We ran GFN1-xTB (tight binding) on trigonal BiTe (space group P-3m1, no. 164) and found that its unit-cell volume is 371.2 Å³ and its number of formula units Z is 6.
We ran DFT-PBEsol on orthorhombic Be5LiH11 (space group C222_1, no. 20) and found that its unit cell volume is 528.4 Å³ and its number of formula units Z is 4.
When orthorhombic Zr3MgN (space group Pmmm, no. 47) is calculated with PET-OMAD-S (machine-learned potential), the unit cell volume (5 atoms) is 92.32 Å³ and the volume per atom is 18.46 Å³.
When tetragonal Pd2InAu2Sb (space group P-4m2, no. 115) is calculated with DFT-r2SCAN, the cell volume V (6 atoms) is 124.4 Å³ and the volume per atom is 20.73 Å³.